Formula  Space group  Theory  Calculated VBM–CBM gap [eV]
Au6GaBi  P4/mmm  r²SCAN  0.00